## P6/mmm SrAg5(0001) on top of P6_3/mmc tungsten disulfide (0001)
r²SCAN+rVV10 results
remark: this method failed a lab check: work of separation
ideal work of separation: 0.744 J/m^2

## B1 Fe2 W1 (Cmcm)
DFT (r2SCAN) results
Vzz at the W nucleus: 14.6 ×10²¹ V/m²
asymmetry parameter of the electric field gradient at W: 0.85
Vzz at the Fe nucleus: 1.16 ×10²¹ V/m²
asymmetry parameter of the electric field gradient at Fe: 0.47
Vzz at the B nucleus: 0.04 ×10²¹ V/m²

## Cr1 F6 Ge2 (C2/c)
r²SCAN+U+rVV10 results
antiferromagnetic ordering temperature: 1.5 K
T_ord (mean field): 3.5 K
Curie–Weiss temperature: -3.9 K
width of the magnon spectrum: 0.45 meV
speed of the fastest magnons: 0.18 km s⁻¹
lowest magnon propagation speed: 0.11 km s⁻¹

## H3 Sb1 Y2 (C2/m)
DFT (r2SCAN) results
E_hull: 28 meV atom⁻¹
cohesive energy: 3.88 eV atom⁻¹
density: 5.38 g/cm³
ΔEf with SOC: -0.915 eV atom⁻¹

## amorphous In16.9Si10.2W6.8O66.1
r²SCAN+rVV10 results
remark: a learned potential made the glass; this method failed its lab check; its conductivities tend to be low
harmonic Allen-Feldman heat conductivity at room temperature: 0.573 W/(m·K)
thermal diffusivity (300 K): 0.266 mm²/s

## Ag2AuGa2 (C2/c)
DFT (r2SCAN) results
imaginary part of the interband dielectric function at 3 eV: 10
imaginary part of the interband dielectric function at 5 eV: 3.7

## pyrite-type silicon diphosphide (Pa-3), mobile electrons
HSE06 + SOC results
peak relaxation-time-normalized power factor at room temperature: 3.8 ×10¹⁰ W/(m K² s)
peak relaxation-time-normalized power factor at 600 K: 11 ×10¹⁰ W/(m K² s)
peak relaxation-time-normalized power factor at 900 K: 16 ×10¹⁰ W/(m K² s)

## I5 In4 Tl1 (R-3m)
r²SCAN+rVV10 results
electron effective mass: 0.29 m0

## SiPN3 (Cc)
DFT (r2SCAN) results
modulus of rigidity: 117 GPa
Young's modulus E: 277 GPa

## ordered Cd0.8Zn0.2S0.8Se0.2 (R3m), biaxially strained by +2.4% in the (0001) plane
PET-OMat-S (machine-learned potential) results
atomic volume: 26.4 Å3/atom

## Fm-3m indium monotelluride (100) on top of F-43m beryllium sulfide (100)
r²SCAN+rVV10 results
closest atomic contact across the interface: 2.41 Å
interface dipole potential step ΔV: -0.386 eV

## Au1 Br2 Cl1 Rb1 (C2/m)
hybrid DFT (HSE06) results
calculated min. direct gap: 0.77 eV
calculated E_gap with SO coupling: 0.66 eV
calculated direct gap Eg,dir with spin-orbit coupling included: 0.75 eV

## Se4 Te2 W3(0001) surface (P-6m2), Se termination above W, Se and Te, from the bulk band edges
hybrid DFT (HSE06) results
surface electron affinity (EA): 3.84 eV

## ordered BaZn0.5Hg0.5O2 (P2/m), 1:1 superlattice
SevenNet-l3i5 (machine-learned potential) results
shear modulus (VRH average): 11.97 GPa
aggregate Young's modulus Y (VRH): 32.86 GPa
νH: 0.372
polycrystalline longitudinal elastic wave velocity vl: 3.365 km s⁻¹
vt (polycrystal): 1.520 km s⁻¹
ΘD (elastic): 176.4 K

## Al1 Ge1 Te3 (P-31m)
r²SCAN+rVV10 results
calculated band gap Eg: 1.36 eV

## P-6m2 tungsten mononitride (10-12) on top of Amm2 barium titanate (100)
r²SCAN+rVV10 results
closest atomic contact across the interface: 1.93 Å
interface dipole potential step ΔV: -0.02 eV